DFT results

Crystal; Symmetry; System; Functional; Refractive index n at 589 nm with electron-hole interaction
HfPtSi; F4̄3m, #216; -1% uniaxial strain along [001]; HSE06+BSE; 4.516